According to MACE-MPA-0+D3(BJ) (machine-learned potential), KInC<sub>2</sub>O<sub>6</sub> (R-3) has a VRH shear modulus G of 24.11 GPa, an E<sub>VRH</sub> of 62.98 GPa, an elastic stiffness constant C<sub>11</sub> of 120.2 GPa, an elastic stiffness constant C<sub>12</sub> of 40.38 GPa, an elastic stiffness constant C<sub>13</sub> of 37.57 GPa and an elastic stiffness constant C<sub>33</sub> of 54.89 GPa.
According to rigid-ion Morse (force field), CaNi2Sn2O7 (I4/mmm) (remark: not the ground state) has a VRH shear modulus G of 79.59 GPa, an E<sub>VRH</sub> of 204.6 GPa, an elastic stiffness constant C<sub>11</sub> of 303.5 GPa, an elastic stiffness constant C<sub>12</sub> of 151.5 GPa, an elastic stiffness constant C<sub>13</sub> of 87.56 GPa and an elastic stiffness constant C<sub>33</sub> of 213.4 GPa.
At the PET-MAD-S 1.6 (machine-learned potential) level, BaMg<sub>2</sub>Zn<sub>2</sub> intermetallic (I4/mmm) shows a VRH shear modulus G of 11.86 GPa, an E<sub>VRH</sub> of 31.62 GPa, an elastic stiffness constant C<sub>11</sub> of 37.00 GPa, an elastic stiffness constant C<sub>12</sub> of 29.98 GPa, an elastic stiffness constant C<sub>13</sub> of 26.74 GPa and an elastic stiffness constant C<sub>33</sub> of 42.13 GPa.
According to MACE-MPA-0 (machine-learned potential), TiNbAl (P63/mmc) has a VRH shear modulus G of 73.84 GPa, an E<sub>VRH</sub> of 192.6 GPa, an elastic stiffness constant C<sub>11</sub> of 277.0 GPa, an elastic stiffness constant C<sub>12</sub> of 132.0 GPa, an elastic stiffness constant C<sub>13</sub> of 87.48 GPa and an elastic stiffness constant C<sub>33</sub> of 304.3 GPa.
At the SevenNet-0 (machine-learned potential) level, Cd<sub>3</sub>S<sub>2</sub>Te (P6<sub>3</sub>mc) shows a VRH shear modulus G of 11.49 GPa, an E<sub>VRH</sub> of 31.57 GPa, an elastic stiffness constant C<sub>11</sub> of 55.82 GPa, an elastic stiffness constant C<sub>12</sub> of 34.44 GPa, an elastic stiffness constant C<sub>13</sub> of 31.82 GPa and an elastic stiffness constant C<sub>33</sub> of 67.04 GPa.
According to PET-OMat-S (machine-learned potential), ZrCo<sub>6</sub>Ge<sub>4</sub>Si<sub>2</sub> (P-6m2) has a VRH shear modulus G of 102.7 GPa, an E<sub>VRH</sub> of 258.6 GPa, an elastic stiffness constant C<sub>11</sub> of 302.1 GPa, an elastic stiffness constant C<sub>12</sub> of 96.50 GPa, an elastic stiffness constant C<sub>13</sub> of 95.77 GPa and an elastic stiffness constant C<sub>33</sub> of 449.0 GPa.
At the Stillinger-Weber (force field) level, Cd<sub>2</sub>Hg<sub>3</sub>Zn<sub>3</sub>S<sub>8</sub> (cadmium mercury zinc sulfide) (P3m1) shows a VRH shear modulus G of 32.11 GPa, an E<sub>VRH</sub> of 84.93 GPa, an elastic stiffness constant C<sub>11</sub> of 127.6 GPa, an elastic stiffness constant C<sub>12</sub> of 57.30 GPa, an elastic stiffness constant C<sub>13</sub> of 54.50 GPa and an elastic stiffness constant C<sub>33</sub> of 130.3 GPa.
At the SevenNet-0 (machine-learned potential) level, K<sub>2</sub>HgSiTe<sub>4</sub> (P4<sub>2</sub>/mcm) (P-42m ordering, 0% unlike pairs) shows a VRH shear modulus G of 7.50 GPa, an E<sub>VRH</sub> of 19.49 GPa, a highest zone-center phonon frequency of the computed cell of 342.2 cm-1, an E − E(I-42m ordering) of 58.55 meV per atom, a Poisson's ratio from the Hill-averaged bulk and shear moduli of 0.299 and a longitudinal sound velocity v<sub>l</sub> (polycrystalline) of 2.280 km s⁻¹.
According to MACE-MPA-0 (machine-learned potential), YHfNi2 (P4/mmm) has a VRH shear modulus G of 31.55 GPa, an E<sub>VRH</sub> of 85.29 GPa, an elastic stiffness constant C<sub>11</sub> of 164.5 GPa, an elastic stiffness constant C<sub>12</sub> of 75.34 GPa, an elastic stiffness constant C<sub>13</sub> of 53.93 GPa and an elastic stiffness constant C<sub>33</sub> of 167.4 GPa.
At the r²SCAN level, Na<sub>3</sub>LiB<sub>4</sub>C<sub>4</sub> (P-6m2) shows a VRH shear modulus G of 115.5 GPa, an E<sub>VRH</sub> of 274.4 GPa, an elastic stiffness constant C<sub>11</sub> of 535.7 GPa, an elastic stiffness constant C<sub>12</sub> of 74.02 GPa, an elastic stiffness constant C<sub>13</sub> of 1.97 GPa and an elastic stiffness constant C<sub>33</sub> of 226.9 GPa.
At the MACE-MPA-0 (machine-learned potential) level, Pb<sub>4</sub>HgS<sub>3</sub>Se<sub>2</sub> (I4mm) shows a VRH shear modulus G of 17.94 GPa, an E<sub>VRH</sub> of 46.80 GPa, an elastic stiffness constant C<sub>11</sub> of 80.65 GPa, an elastic stiffness constant C<sub>12</sub> of 46.17 GPa, an elastic stiffness constant C<sub>13</sub> of 19.29 GPa and an elastic stiffness constant C<sub>33</sub> of 50.03 GPa.
According to MACE-MPA-0 (machine-learned potential), Ir<sub>3</sub>Ni intermetallic (R-3m) has a VRH shear modulus G of 169.7 GPa, an E<sub>VRH</sub> of 436.9 GPa, an elastic stiffness constant C<sub>11</sub> of 638.2 GPa, an elastic stiffness constant C<sub>12</sub> of 251.9 GPa, an elastic stiffness constant C<sub>13</sub> of 197.4 GPa and an elastic stiffness constant C<sub>33</sub> of 536.2 GPa.
According to SevenNet-0 (machine-learned potential), Fe9Co2Pd (P4/mmm) has a VRH shear modulus G of 34.45 GPa, an E<sub>VRH</sub> of 98.63 GPa, an elastic stiffness constant C<sub>11</sub> of 321.3 GPa, an elastic stiffness constant C<sub>12</sub> of 157.8 GPa, an elastic stiffness constant C<sub>13</sub> of 238.2 GPa and an elastic stiffness constant C<sub>33</sub> of 254.5 GPa.
At the GGA-PBEsol level, RhBO<sub>3</sub> (R-3c) shows a VRH shear modulus G of 115.3 GPa, an E<sub>VRH</sub> of 297.2 GPa, an elastic stiffness constant C<sub>11</sub> of 469.8 GPa, an elastic stiffness constant C<sub>12</sub> of 181.3 GPa and an elastic stiffness constant C<sub>13</sub> of 169.5 GPa.
According to GGA-PBEsol, K<sub>4</sub>Pt<sub>2</sub>SeS<sub>3</sub> (C2) has a VRH shear modulus G of 18.86 GPa, an E<sub>VRH</sub> of 48.31 GPa, a highest zone-center phonon frequency of the computed cell of 336.4 cm-1, a mixing enthalpy with respect to Immm K<sub>2</sub>PtSe<sub>2</sub> and Immm K<sub>2</sub>PtS<sub>2</sub> of 4.435 meV per atom, a Poisson's ratio from the Hill-averaged bulk and shear moduli of 0.281 and a longitudinal sound velocity v<sub>l</sub> (polycrystalline) of 3.545 km s⁻¹.
According to MACE-MPA-0 (machine-learned potential), Cs3ClBr2 (P-3m1) has a VRH shear modulus G of 4.85 GPa, an E<sub>VRH</sub> of 12.73 GPa, an elastic stiffness constant C<sub>11</sub> of 17.66 GPa, an elastic stiffness constant C<sub>12</sub> of 7.37 GPa, an elastic stiffness constant C<sub>13</sub> of 9.05 GPa and an elastic stiffness constant C<sub>33</sub> of 15.13 GPa.